Simulation summary

In experiments on SiTe (amorphous), the optical gap is 1.24 eV (mobility edge to mobility edge transition, pump-probe reflectivity). HSE06, with r2SCAN's spin-orbit correction gives silicon monotelluride (SiTe) (space group Cmc2$_1$) a calculated absorber band gap in the cell of 0.93 eV.